Calculated properties

Compound  Space group  Case  Theory  Result
Co1 Si1 Zr1  Pnma, orthorhombic  -  PBEsol+DMFT at 600 K with a fixed double counting  magnetic ions' share of the states at the poorer edge of the gap by DMFT, taken as 0 if there is no gap or a wide band sets it 0.00 %
Ge2 Mn4 Nb7 W1  Pmm2, orthorhombic  double counting: fixed, bands: r2scan, kelvin: 600  r2SCAN+DMFT at 600 K with a fixed double counting  magnetic ions' share of the states at the poorer edge of the gap by DMFT, taken as 0 if there is no gap or a wide band sets it 0.00 %
cobalt(II) telluride  C2/m, monoclinic  double counting: fixed, bands: r2scan, kelvin: 600  r2SCAN+DMFT at 600 K with a fixed double counting  magnetic ions' share of the states at the poorer edge of the gap by DMFT, taken as 0 if there is no gap or a wide band sets it 0.00 %
As1 Cr2 P1  Pmmn, orthorhombic  double counting: fixed, kelvin: 600  PBEsol+DMFT at 600 K with a fixed double counting  magnetic ions' share of the states at the poorer edge of the gap by DMFT, taken as 0 if there is no gap or a wide band sets it 0.00 %
As1 Ni1 V1  Pnma, orthorhombic  double counting: fixed, bands: pbesol, kelvin: 600  PBEsol+DMFT at 600 K with a fixed double counting  magnetic ions' share of the states at the poorer edge of the gap by DMFT, taken as 0 if there is no gap or a wide band sets it 0.00 %
Th6Mn23-type Lu$_{6}$Fe$_{23}$  -  -  r2SCAN+DMFT at 600 K with a fixed double counting  magnetic ions' share of the states at the poorer edge of the gap by DMFT, taken as 0 if there is no gap or a wide band sets it 0.00 %; mean lasting moment of the Fe atoms by DMFT 1.24 μB
Ru3 W1  P6$_{3}$/mmc, hexagonal  -  r2SCAN+DMFT at 600 K with a fixed double counting  magnetic ions' share of the states at the poorer edge of the gap by DMFT, taken as 0 if there is no gap or a wide band sets it 0.00 %
VMnGa5  Cmmm  -  PBEsol+DMFT at 600 K with a fixed double counting  magnetic ions' share of the states at the poorer edge of the gap by DMFT, taken as 0 if there is no gap or a wide band sets it 0.00 %; mean lasting moment of the Mn atoms by DMFT 2.41 μB